Calculated properties

* calcium zinc antimonide CaZn$_2$Sb$_2$ (P$\bar{3}$m1, #164): SevenNet-0 (machine-learned potential) volume of the conventional unit cell (5 atoms) 131.6 Å³
* rubidium sodium zinc fluoride Rb$_2$NaZnF$_6$ (Fm$\bar{3}$m, #225): r²SCAN volume of the unit cell (Z = 4) 595.4 Å³